According to PET-OMat-S (machine-learned potential), Sc2AgAl (space group No. 123) has a conventional cell volume of 79.50 Å³ and a number of atoms in the cell of 4.
According to HSE12s, Si5C3 (space group No. 160) has a conventional cell volume (hexagonal axes, Z = 3) of 292.5 Å³.
At the HSE12s level, Cu2GaAlS4 (space group No. 121) shows a conventional cell volume of 300.0 Å³ and a number of atoms in the cell of 16.
At the PBEsol level, La2Ni3 (space group Cmce) shows a conventional cell volume (20 atoms) of 365.6 Å³ and a volume per atom of 18.28 Å³.
According to WC, ZrPdGe (space group No. 187) has a conventional cell volume (Z = 1) of 50.57 Å³ and a volume per atom of 16.86 Å³.
At the LDA level, YCo5 (space group No. 191) shows a conventional cell volume of 76.74 Å³ and a number of atoms in the cell of 6.
At the PBEsol level, Cd4ZnSe3S2 (space group C2) shows a conventional cell volume (20 atoms) of 510.3 Å³.
According to r2SCAN+D3(BJ), carbon ditelluride (space group No. 136) has a conventional cell volume (Z = 2) of 218.1 Å³.